Calculated properties

Within r2SCAN, Au4 Pd1 Ti1 (space group C2/m) is found to have a reflectivity for light of wavelength 450 nm of 61 %, a reflectivity for light of wavelength 550 nm of 57 %, a reflectivity for light of wavelength 633 nm of 59 % and a reflectivity for light of wavelength 650 nm of 59 %.